Simulation summary

CoFeSn (space group No. 194) was studied in MACE-MPA-0 (machine-learned potential), where its unit cell volume equals 86.17 Å³, its number of formula units Z equals 2 and its volume per atom equals 14.36 Å³. PbSSeSn (space group No. 156) was studied in PET-OMat-S (machine-learned potential), where its unit cell volume equals 115.7 Å³, its number of formula units Z equals 1 and its volume per atom equals 28.94 Å³.